## YOsB4 (space group Pbam)
DFT (r2SCAN) results
bulk modulus K: 244 GPa